{"formula": "Sc2GeS5", "sg": "P63/mmc", "xc": "r2SCAN+rVV10", "volume of the conventional unit cell [Å³]": 357.8, "number of formula units Z": 2}
{"formula": "GaMn", "sg": "R-3m, No. 166", "xc": "r2SCAN meta-GGA", "volume of the conventional unit cell (hexagonal axes, Z = 39) [Å³]": 1136}